Computed values

According to r2SCAN+rVV10, C<sub>11</sub>H<sub>12</sub>F<sub>2</sub>N<sub>4</sub>O<sub>3</sub> in P2<sub>1</sub> has an electron effective mass of 9.00 m_e.
According to hybrid DFT (HSE06), Zn<sub>3</sub>Be<sub>2</sub>S<sub>3</sub>Te<sub>2</sub> in R3m (under +1.8% shear between [0001] and [1-100]) has an electron effective mass of 0.23 m_e.
According to r2SCAN+rVV10, sulfur tetrabromide (SBr<sub>4</sub>) in Ama2 has an electron effective mass of 1.40 m_e.
According to DFT (r2SCAN), Li6NiH8 in Fm-3m has an electron effective mass of 0.58 m_e.
According to WC, MoZnN<sub>2</sub> in P6<sub>3</sub>/mmc (remark: doubtful: the gap is so narrow that the bands may be inverted) has an electron effective mass of 0.51 m_e.
At the r2SCAN+rVV10 level, BaSrSb2 in P-62m shows an electron effective mass of 0.25 m_e.
According to r2SCAN+D3(BJ)-ATM, YLuCu2Te4 in P2/m has an electron effective mass of 0.27 m_e.
According to r2SCAN+rVV10, UGeSe<sub>4</sub> in P2/m has an electron effective mass of 4.40 m_e.
At the rVV10 level, a 2D form of ordered Hf<sub>0.75</sub>Zr<sub>0.25</sub>S<sub>0.5</sub>Se<sub>1.5</sub> in Pm (N = 2 layers) shows an electron effective mass of 0.39 m_e.
According to r2SCAN+rVV10, Fr2KYI6 in Fm-3m has an electron effective mass of 1.40 m_e.
According to r2SCAN+rVV10, LaBaO<sub>2</sub>Cl in P4mm has an electron effective mass of 0.59 m_e.
According to r2SCAN+rVV10, InBiCl<sub>6</sub> in C2 has an electron effective mass of 1.90 m_e.
At the r2SCAN+rVV10 level, Hg<sub>2</sub>GeS in R3m shows an electron effective mass of 0.19 m_e.
According to DFT-LDA, Y2PbTe4 in C2/m has an electron effective mass of 0.27 m_e.
According to DFT (r2SCAN), NiBi<sub>2</sub>Sr<sub>2</sub>Te<sub>2</sub>O<sub>12</sub> in R-3 has an electron effective mass of 1.72 m_e.
According to r2SCAN+rVV10, NbS<sub>2</sub>I<sub>2</sub> in C2/m has an electron effective mass of 1.00 m_e.
According to DFT (r2SCAN), strontium orthotitanate (Sr<sub>2</sub>TiO<sub>4</sub>) in P2<sub>1</sub>/c has an electron effective mass of 1.80 m_e.
According to r2SCAN+rVV10, EuNaK<sub>2</sub>Cl<sub>6</sub> in R-3m has an electron effective mass of 6.10 m_e.
According to DFT (r2SCAN), BeZnS<sub>2</sub> in P-4m2 has an electron effective mass of 0.46 m_e.
At the HISS+SOC level, ZnBeMg<sub>2</sub>Se<sub>4</sub> in I-42m shows an electron effective mass of 0.21 m_e.
According to mBEEF, ordered Mg<sub>0.2</sub>Zn<sub>0.8</sub>S in R-3m has an electron effective mass of 0.25 m_e.
At the r2SCAN+rVV10 level, EuKFr<sub>2</sub>Br<sub>6</sub> in Fm-3m shows an electron effective mass of 4.70 m_e.
At the rev-vdW-DF2 level, In4TeSeS2 in P1 shows an electron effective mass of 0.09 m_e.
At the r2SCAN+U level, Co<sub>2</sub>AgLiF<sub>8</sub> in Cmmm shows an electron effective mass of 0.85 m_e.